DFT results

formula	symmetry	theory	result
cubic SnGaNi	F-43m, no. 216	DFT-r2SCAN	energy above hull 44 meV/atom; cohesive energy 3.82 eV/atom; states at Fermi level 0.31 per eV per atom; unenhanced Sommerfeld coefficient 2.22 mJ/(mol K²); density 7.95 g/cm³; formation energy with spin-orbit coupling -0.238 eV/atom
hexagonal Ni2LaGe	P63/mmc, no. 194	DFT-r2SCAN	energy above hull 34 meV/atom; cohesive energy 4.84 eV/atom; states at Fermi level 0.63 per eV per atom; unenhanced Sommerfeld coefficient 5.92 mJ/(mol K²); density 7.56 g/cm³